Computed values

Task: estimate the r²SCAN result for O16 Se7 Sr2 in P1, No. 1.
Answer: unit cell volume (25 atoms) 431.0 Å³

Q: What does r²SCAN give for Al1 As1 Ge13 Hf6 O42 in P1, No. 1?
A: The unit cell volume is 1725 Å³ and the number of atoms in the cell is 126.

Q: What does r²SCAN give for Se1 Te2 Tl2 in Pnma, No. 62?
A: The cell volume (Z = 4) is 678.8 Å³.

Task: estimate the GGA-PBE result for F5 Li2 Nb1 O1 in P3_1, No. 144.
Answer: unit-cell volume (Z = 3) 304.4 Å³ and volume per atom 11.28 Å³